First-principles data

Task: estimate the DFT-HSE06 result for a randomly mixed alloy of Bi0.75La0.25VO4 in #141.
Answer: gap from the valence-band maximum to the conduction-band edge at zone-boundary k = (0.5, 0, 0.5) 4.17 eV and Eg to the CB edge at Γ 4.31 eV

Q: What does DFT-HSE06 give for a random alloy of ZnSn0.75Si0.25P2 in I-42d?
A: The gap from the valence-band maximum to the conduction-band edge at zone-boundary k = (0.5, 0.5, 0) is 2.06 eV.

Q: What does DFT-HSE06 give for a randomly mixed alloy of Zn0.111Mg0.889Te in #216?
A: The energy gap Eg (VBM → CB at X) is 3.48 eV.